DFT results

## Sc$_2$YTl$_3$Te$_6$ in No. 12
r2SCAN+rVV10 results
average volume per atom: 32.1 Å^3/atom

## CaIrP in P213
r2SCAN results
average volume per atom: 19.7 Å^3/atom